| Compound | Symmetry | Theory | Result |
|---|---|---|---|
| Tl2Mn(H2P2O7)2·2H2O | P-1 | r²SCAN+U | rms displacement along one axis at 298 K (Tl) 0.186 Å; rms displacement along one axis at 298 K (Mn) 0.128 Å; rms displacement along one axis at 298 K (H) 0.185 Å; rms displacement along one axis at 298 K (P) 0.124 Å; rms displacement along one axis at 298 K (O) 0.155 Å |
| TiGeSb | No. 129 | r2SCAN | rms displacement along one axis at 298 K (Ti) 0.066 Å; rms displacement along one axis at 298 K (Ge) 0.072 Å; rms displacement along one axis at 298 K (Sb) 0.073 Å |
| Pd<sub>3</sub>As<sub>2</sub>S<sub>8</sub> | No. 164 | r²SCAN+rVV10 | rms displacement along one axis at 298 K (Pd) 0.113 Å; rms displacement along one axis at 298 K (As) 0.120 Å; rms displacement along one axis at 298 K (S) 0.137 Å |
| LiCaSb | No. 62 | r2SCAN | rms displacement along one axis at 298 K (Li) 0.132 Å; rms displacement along one axis at 298 K (Ca) 0.108 Å; rms displacement along one axis at 298 K (Sb) 0.095 Å |
| Ca<sub>3</sub>Al<sub>2</sub>(SeO<sub>3</sub>)<sub>6</sub> | No. 167 | r2SCAN | rms displacement along one axis at 298 K (Ca) 0.092 Å; rms displacement along one axis at 298 K (Al) 0.077 Å; rms displacement along one axis at 298 K (Se) 0.081 Å; rms displacement along one axis at 298 K (O) 0.096 Å |
| Mn<sub>2</sub>Fe<sub>21</sub>B<sub>6</sub> | No. 225 | r2SCAN | rms displacement along one axis at 298 K (Mn) 0.080 Å; rms displacement along one axis at 298 K (Fe) 0.069 Å; rms displacement along one axis at 298 K (B) 0.075 Å |
| olivine-type Li<sub>2</sub>ZnCl<sub>4</sub> | - | r2SCAN | rms displacement along one axis at 298 K (Li) 0.189 Å; rms displacement along one axis at 298 K (Zn) 0.136 Å; rms displacement along one axis at 298 K (Cl) 0.139 Å |
| Ba<sub>2</sub>Fe<sub>3</sub>O<sub>8</sub> | No. 2 | r²SCAN+U | rms displacement along one axis at 298 K (Ba) 0.091 Å; rms displacement along one axis at 298 K (Fe) 0.079 Å; rms displacement along one axis at 298 K (O) 0.096 Å |
| TlSc<sub>3</sub>(BO<sub>3</sub>)<sub>4</sub> | No. 155 | r2SCAN | rms displacement along one axis at 298 K (Tl) 0.081 Å; rms displacement along one axis at 298 K (Sc) 0.068 Å; rms displacement along one axis at 298 K (B) 0.075 Å; rms displacement along one axis at 298 K (O) 0.090 Å |
| HoVO4 | I41/a | r2SCAN | rms displacement along one axis at 298 K (Ho) 0.065 Å; rms displacement along one axis at 298 K (V) 0.062 Å; rms displacement along one axis at 298 K (O) 0.081 Å |
| BaPdS<sub>2</sub> | No. 63 | r²SCAN+rVV10 | rms displacement along one axis at 298 K (Ba) 0.120 Å; rms displacement along one axis at 298 K (Pd) 0.100 Å; rms displacement along one axis at 298 K (S) 0.107 Å |
| CaLaAgF6 | P3 | r2SCAN | rms displacement along one axis at 298 K (Ag) 0.280 Å; rms displacement along one axis at 298 K (Ca) 0.091 Å; rms displacement along one axis at 298 K (La) 0.078 Å; rms displacement along one axis at 298 K (F) 0.105 Å |